Simulation summary

| Formula | Space group | System | Method | Remark | Result | experiment |
|---|---|---|---|---|---|---|
| SnS2 | Fd-3m, cubic | - | r2SCAN | - | formation energy -0.49 eV per atom | SnS2 (berndtite, P-3m1): formation enthalpy -40 kcal/mol |
| PtNiLaSb2 | P4/nmm, tetragonal | - | r2SCAN | - | wavelength (dip in reflectance) 400 nm; reflectance (dip in reflectance) 41 % | - |
| Sn2Mg4Ba | P42/mnm, tetragonal | (110) face, terminated by half a layer of Mg over Ba2Sn2 | r2SCAN | - | work function 3.14 eV | - |
| GaIrY | Pnma, orthorhombic | - | r2SCAN | - | shear modulus 34.6 GPa; Young's modulus 95.5 GPa; Poisson ratio 0.38; density 10.3 g/cm³; hydrostatic bulk modulus 133 GPa; universal anisotropy index 1.2 | - |
| BaSi6ON8 | Imm2, orthorhombic | - | r2SCAN | - | vibrational free energy (50 K) 106 meV/atom; vibrational free energy (100 K) 105 meV/atom; vibrational free energy (200 K) 100 meV/atom; vibrational free energy (298 K) 89 meV/atom; vibrational free energy (600 K) 30 meV/atom; vibrational free energy (1000 K) -99 meV/atom | - |
| Bi2Mg | C2/m, monoclinic | - | Meep, on r2SCAN+rVV10 | - | contrast of the mask's dense lines 93.1 %; mask's difference in best focus between two pitches 16.9 nm | - |
| ordered BaTe0.5Se1.5 | Immm, orthorhombic | holes | HSE06 with spin–orbit coupling | - | Seebeck coefficient at 600 K (doping 1e+18 per cm³) -2 μV/K; Seebeck coefficient at 600 K (doping 1e+20 per cm³) -4 μV/K; Seebeck coefficient at 600 K (doping 1e+21 per cm³) -32 μV/K | - |
| C3H7NO7Zn | P212121 | - | r2SCAN+rVV10 | - | mean electron effective mass 5.10 electron masses | - |
| rock-salt YSb | Fm-3m | - | r2SCAN | - | isotropic shear modulus 40.4 GPa; isotropic Young's modulus 100 GPa; isotropic Poisson's ratio 0.239; elastic constant C11 153 GPa; elastic constant C12 19.6 GPa; elastic constant C13 19.6 GPa | - |
| Pb3S2Se | Cmcm | - | r2SCAN0 | - | calculated band gap 2.25 eV | - |
| LiCl | P63mc, hexagonal | - | r2SCAN | - | mean electron effective mass 0.53 electron masses | - |
| LaPdBi | F-43m | - | revTPSS | - | formation energy -0.95 eV per atom | - |
| TaNa2CsSe3O | Cm, monoclinic | 1 GPa | PBEsol | - | calculated smallest direct gap 2.583 eV | - |
| BaAgAu2Ga | I-4m2 | - | r2SCAN | - | interband ε2 (0.5 eV) 59; interband ε2 (0.75 eV) 39; interband ε2 (1 eV) 34; interband ε2 (1.25 eV) 25; interband ε2 (1.5 eV) 18; interband ε2 (2 eV) 13 | - |
| Zn2Ca3Sb4 | C2/m, monoclinic | - | r2SCAN+rVV10 | - | permittivity at 633 nm (ε1) 6.1; permittivity at 633 nm (ε2) 11 | - |
| TlKO2 | R-3m, rhombohedral | substitutional Mg on the Tl site | r2SCAN with HSE06 band edges | further charges may be stable | zero phonon line (electron capture at charge 0) 1.21 eV; relaxation energy (electron capture at charge 0) 0.87 eV; mean phonon energy (electron capture at charge 0) 45 meV; lower bound on the Huang Rhys factor (electron capture at charge 0) 19.4; classical barrier to nonradiative capture (electron capture at charge 0) 0.03 eV | - |
| RhMgBa3O6 | R-3c, rhombohedral | - | r2SCAN | - | mean phonon frequency 274 cm-1; Debye temperature of the mean phonon frequency 525 K; widest phonon gap 13 cm-1; zero point energy 50.9 meV/atom; isochoric specific heat at 298 K 0.364 J/(g K) | - |
| PtIrWV | Pmmm, orthorhombic | - | r2SCAN | - | plasma frequency 6.08 eV; rms Fermi velocity 6.44 ×10⁵ m/s; resistivity times mean free path 9.04 ×10⁻¹⁶ Ω m²; lowest plasma frequency 5.96 eV; highest plasma frequency 6.18 eV; resistivity times mean free path along best axis 8.48 ×10⁻¹⁶ Ω m² | - |
| Pd8Ti2Zr | C2/m, monoclinic | - | r2SCAN | - | states at the Fermi level per eV per atom of its element (Zr 4d) 0.79; states at the Fermi level per eV per atom of its element (Ti 3d) 1.16; states at the Fermi level per eV per atom of its element (Pd 4d) 0.20 | - |
| Sc4Sb2SiP | P-3m1, trigonal | - | HSE06 | - | formation energy -1.09 eV per atom | - |
| Co2Ni | Cmcm | - | r2SCAN | - | bulk modulus 227 GPa | - |
| InSeS | P21/c, monoclinic | conduction electrons | r2SCAN with spin–orbit coupling | - | Seebeck coefficient at 600 K (doping 1e+18 per cm³) -588 μV/K; Seebeck coefficient at 600 K (doping 1e+19 per cm³) -391 μV/K; Seebeck coefficient at 600 K (doping 1e+20 per cm³) -202 μV/K; Seebeck coefficient at 600 K (doping 1e+21 per cm³) -53 μV/K | - |
| Y4Si2O7S3 | I41/amd | (101) surface, ending in half a plane of S over Si, from the bulk band edges | r2SCAN | - | surface electron affinity 2.78 eV | - |
| largely disordered Zr3Ru on amorphous HfO2 with 7 O/nm² between them | - | - | r2SCAN with HSE06 band edges | a learned potential made the glass; doubtful | hole barrier 4.415 eV | - |
| Ga2Ag2GeO6 | C2/m, monoclinic | - | r2SCAN | - | bulk modulus 127 GPa | - |
| MnAsS4 | C2/m, monoclinic | moments aligned ↑↑↓ | rev-vdW-DF2 | - | largest spin moment on one atom 2.329 μB; energy relative to the parallel start 39.01 meV per Mn atom; density of states within about 0.4 eV of the Fermi level 0.296 states/eV per atom; spin polarisation near the Fermi level -16.41 % | - |
| RhEuO3 | Pnma, orthorhombic | - | r2SCAN | - | net magnetic moment 1.20 μB per atom | - |
| TiO(SeO4) | C2/c | - | r2SCAN shifted to the HSE06 gap | - | refractive index at long wavelengths 1.97; electronic permittivity 3.89; refractive index at 589 nm 2.03; birefringence at long wavelengths 0.187; birefringence at 589 nm 0.219; Abbe number 23 | - |
| CdCe2Rb3S6 | C2/m, monoclinic | - | r2SCAN+rVV10 | - | states at the Fermi level per eV per atom of its element (Ce 5d) 0.005; states at the Fermi level per eV per atom of its element (Ce 4f) 5.34; states at the Fermi level per eV per atom of its element (Cd 4d) 0.00; states at the Fermi level per eV per atom of its element (S 3p) 0.003 | - |
| IrFeCa2O6 | P21/c, monoclinic | - | r2SCAN+U | - | net magnetic moment 0.00 μB per atom | - |
| SnMg2GeN4 | Pmn21, orthorhombic | - | HSE06 | - | lowest optical phonon at the zone centre (negative if imaginary) 109.5 cm⁻¹ | - |
| Ti7UN8 | Fm-3m, cubic | - | r2SCAN | - | net magnetic moment 0.09 μB per atom | - |